Computed values

* CBTSe (Ama2, No. 40): AMSET without the carriers' screening of phonons (r2SCAN's bands fitted to HSE06's, with spin-orbit coupling) POP share of the total electron scattering rate at 900 K (pure crystal) 91 %, n-type power factor anisotropy at 900 K (AMSET, best-axis peak over worst-axis value at the same doping) 4.0, n-type PF_max at 900 K (AMSET, best axis) 8.8 μW/(cm K²), electrical conductivity at an electron concentration of 10¹⁹ cm⁻³ and 900 K (AMSET) 23 S/cm, electron mobility at n = 10¹⁹ cm⁻³ and 900 K (AMSET) 14 cm² V⁻¹ s⁻¹
* cubic hafnium tungstate: AMSET without the carriers' screening of phonons (r2SCAN's bands fitted to HSE06's, with spin-orbit coupling) POP share of the total electron scattering rate at 900 K (pure crystal) 94 %, n-type power factor anisotropy at 900 K (AMSET, best-axis peak over worst-axis value at the same doping) 1.0, n-type PF_max at 900 K (AMSET, best axis) 1.1 μW/(cm K²), electrical conductivity at an electron concentration of 10¹⁹ cm⁻³ and 900 K (AMSET) 0.00 S/cm, electron mobility at n = 10¹⁹ cm⁻³ and 900 K (AMSET) 0.0 cm² V⁻¹ s⁻¹